- Mn2CeGe4O12 in #125: r²SCAN+U splitting between the top valence band and the next same-spin band 0.00 eV
- VIn3O6 in #148, start: r²SCAN+U: G0W0@r²SCAN+U splitting between majority- and minority-spin CBMs (r²SCAN+U+G0W0) 0.09 eV, quasiparticle spin splitting of the VB edge in r²SCAN+U-based G_0W_0 2.68 eV
- ordered BeSe0.5S0.5 in #65: SCAN E_f -1.0 eV atom⁻¹
- In12RhY4 in #229: r²SCAN E_f -0.5 eV atom⁻¹
- Ag4Rb2S3 in #12, vacancy on the sulfur sublattice, atomic position 4i: 0.03, 0, 0.77: r²SCAN with HSE06 band edges (remark: further charges may be stable) zero-phonon line for electron capture in charge state +2 0.52 eV, reorganisation energy λ for electron capture by a centre of charge +2 0.72 eV, average vibrational quantum for electron capture by a centre of charge +2 12 meV, lower-bound Huang-Rhys factor for capture of an electron by the defect with charge +2 58.3, classical nonradiative multiphonon (NMP) barrier for electron capture in charge state +2 0.01 eV
- Ga3Au2 in #194: r²SCAN G-modulus 26 GPa, modulus of elasticity 71 GPa
- half-Heusler MgPtSb in F-43m, +1% biaxial strain in the (110) plane, other dimensions held: GGA-PBEsol lowest ω_opt(Γ) (< 0 if imaginary) 128.9 1/cm
- TlGa2UBr8 in P2/m: r²SCAN+rVV10 theoretical minimum vertical gap between the valence and conduction bands 0.34 eV, theoretical energy gap including spin-orbit interaction 0.31 eV
- Cr3Ba5O12F in #173: r²SCAN+U energy above the convex hull 0.0 meV/atom, theoretical density 4.75 g/cm³
- lanthanum tantalum oxynitride (LaTaON2) in #14: r²SCAN cohesive energy with SOC 6.99 eV atom⁻¹
- amorphous La39Sc39Hf22 oxide: r²SCAN (remark: a learned potential made the glass) zero-frequency dielectric constant 21.9
- Al6VTa in #123, tantalum-site titanium, 1 in every 4 substituted: HSE near-Fermi-level density of states (DOS, window half-width ≈ 0.4 eV) 0.166 states/eV per atom
- Y3BBr3 in #214: r²SCAN cell volume per atom 25 Å3/atom
- Sn2AgSbTe4 in #10: r²SCAN+rVV10 plasma frequency 2.52 eV, vF,rms 6.25 ×10⁵ m/s, product of resistivity and mean free path 52.8 ×10⁻¹⁶ Ω m², lowest Drude plasma frequency 1.90 eV, maximum plasma energy ħω_p 2.92 eV, resistivity–mean free path product along the best axis 43.3 ×10⁻¹⁶ Ω m²
- Ir3Pt in P4/mmm, Fe substituting for Pt, 1 in 8: r²SCAN+rVV10 near-Fermi-level density of states (DOS, window half-width ≈ 0.4 eV) 0.955 states/eV per atom, electron spin polarization in an energy window around EF 0.40 %, net spin magnetic moment per cell 3.995 μ_B, maximum site-projected spin moment 3.394 μ_B
- V2CN in #194: r²SCAN bulk modulus B0 329 GPa